DFT results

r2SCAN gives V6RhAs in Pm-3 a states at the Fermi level per eV per atom of its element (V 3d) of 1.38, a states at the Fermi level per eV per atom of its element (Rh 4d) of 0.58, a states at the Fermi level per eV per atom of its element (As 4s) of 0.027 and a states at the Fermi level per eV per atom of its element (As 4p) of 0.19. r2SCAN predicts that NbV2Ir3 in P4/mmm has a states at the Fermi level per eV per atom of its element (Nb 4d) of 0.78, a states at the Fermi level per eV per atom of its element (V 3d) of 1.14 and a states at the Fermi level per eV per atom of its element (Ir 5d) of 0.38.